Computed values

Q: What does PBEsol give for Li$_{2}$PtGa in F$\bar{4}$3m, no. 216?
A: The unit cell volume is 214.4 Å³ and the number of formula units Z is 4.

Q: What does r2SCAN give for RbSrSb in P4/nmm?
A: The unit cell volume is 276.5 Å³ and the number of formula units Z is 2.

Task: estimate the HSE06+D3 result for C11H24Cl6Ga2Te2 in P-1.
Answer: unit cell volume (Z = 2) 1201 Å³

Q: What does PBE give for Y$_{6}$MoO$_{12}$ in R$\bar{3}$, no. 148?
A: The unit cell volume (hexagonal axes, 57 atoms) is 779.4 Å³.